Computed values

Formula, Space group, Functional, Result
CrSbS2, Pc, r²SCAN+rVV10, unit cell volume (Z = 2) 161.4 Å³; volume per atom 20.18 Å³
Cu6InO8, Fm-3m, r²SCAN, unit cell volume 764.4 Å³; number of atoms in the cell 60
YRh intermetallic, P6_3/mmc, HSE06, unit cell volume (Z = 2) 87.66 Å³; volume per atom 21.91 Å³
K2Ce(PO4)2, I41/amd, PBEsol, unit cell volume 831.5 Å³; number of formula units Z 4; volume per atom 15.99 Å³